First-principles data

PBEsol gives Ga2SeSTe in Cc a one-third of the trace of the high-frequency dielectric tensor of 7.147 and a directionally averaged long-wavelength refractive index of 2.673.
r2SCAN predicts that dirubidium selenide (Rb₂Se) in Fdd2 (lattice fixed to that of Cs₂Se) has a one-third of the trace of the high-frequency dielectric tensor of 3.252 and a directionally averaged long-wavelength refractive index of 1.803.
r2SCAN gives MgBeGe₂As₂P₂ in C2 a one-third of the trace of the high-frequency dielectric tensor of 10.12 and a directionally averaged long-wavelength refractive index of 3.182.
r2SCAN predicts that AgLi₄NBr₂ in R-3m (remark: doubtful) has a one-third of the trace of the high-frequency dielectric tensor of 4.611 and a directionally averaged long-wavelength refractive index of 2.147.
PBEsol predicts that ordered NaBeSb₀.₅As₀.₅ in P-6m2 (SL with (m, n) = (1, 1)) (remark: doubtful) has a one-third of the trace of the high-frequency dielectric tensor of 9.395 and a directionally averaged long-wavelength refractive index of 3.065.
PBEsol predicts that orthorhombic barium silicide (ε_biax = -1.6% in the (010) plane) (remark: doubtful) has a one-third of the trace of the high-frequency dielectric tensor of 15.07 and a directionally averaged long-wavelength refractive index of 3.882.
PBEsol predicts that ordered CdSe₀.₂Te₀.₈ in I-4 (remark: doubtful) has a one-third of the trace of the high-frequency dielectric tensor of 9.479 and a directionally averaged long-wavelength refractive index of 3.079.
PBEsol gives CsGeP in P3m1 (remark: doubtful) a one-third of the trace of the high-frequency dielectric tensor of 12.03 and a directionally averaged long-wavelength refractive index of 3.469.
PBEsol predicts that BaSrCa₂P₂O in I4mm (remark: doubtful) has a one-third of the trace of the high-frequency dielectric tensor of 8.942 and a directionally averaged long-wavelength refractive index of 2.990.
r2SCAN+D3(BJ)-ATM predicts that wurtzite-kesterite Ag₂ZnSiS₄ has a one-third of the trace of the high-frequency dielectric tensor of 5.806 and a directionally averaged long-wavelength refractive index of 2.410.
N12 predicts that orthorhombic-I ZrO2 in Pbca has a one-third of the trace of the high-frequency dielectric tensor of 5.377 and a directionally averaged long-wavelength refractive index of 2.319. Experiment gives ZrO2 (cubic, Fm-3m) a refractive index of 2.18 (single crystal, at 589 nm, synthetic gem cubic zirconia). Experiment gives ZrO2 (tetragonal, P42/nmc) an electronic permittivity of 4.9 (average over directions).
SOGGA gives Na₂LaBiSe₂S₂ in P2/m a one-third of the trace of the high-frequency dielectric tensor of 7.185 and a directionally averaged long-wavelength refractive index of 2.680.